Computed values

With r²SCAN, we obtain for SrY2PO2N3 (Fmm2) a conventional cell volume of 900.7 Å³, a number of atoms in the cell of 72 and a volume per atom of 12.51 Å³.

Calculations on RhPt2Al4 (C2/m) with r2SCAN+SOC yield a volume of the conventional unit cell (14 atoms) of 210.6 Å³.

Calculations on Al₂CoRu (Cmmm, No. 65) with GGA-PBEsol (remark: doubtful: it relaxed to a cell whose proportions differ from the given one's by over 8%) yield a unit cell volume of 98.32 Å³ and a number of formula units Z of 2.

Calculations on CuCaN (I4/mmm, No. 139) with GGA-PBE yield a unit cell volume (24 atoms) of 394.6 Å³.

Calculations on Rb₂TeF₄Br₂ (I4/mmm, No. 139) with SevenNet-l3i5 (machine-learned potential) yield a cell volume of 522.3 Å³, a number of atoms in the cell of 18 and a volume per atom of 29.02 Å³.

With GGA-PBEsol, we obtain for AlHf₂Zr₃C₂ (P3m1, No. 156) a unit cell volume of 138.0 Å³ and a number of formula units Z of 1.

With MACE-MPA-0 (machine-learned potential), we obtain for LiInO (P4/mmm, No. 123) a conventional cell volume of 40.77 Å³, a number of atoms in the cell of 3 and a volume per atom of 13.59 Å³.

Calculations on CaCsBrCl₂ (P4/mmm, No. 123) with LDA yield a unit cell volume of 154.3 Å³ and a number of formula units Z of 1.